First-principles data

Formula  Symmetry  Functional  Remark  Magnetic moment per formula unit [μB]
HoNbO$_3$  Pma2  r2SCAN+U  4f moments left out  0.00
Rb$_5$NaSe$_3$  Amm2  r2SCAN+rVV10  -  0.00
Y$_3$TiO$_6$  R3  DFT (PBEsol)  another spin order may be lower  1.00
BaMgCdAs$_2$  I$\bar{4}$m2  r2SCAN+rVV10  -  0.00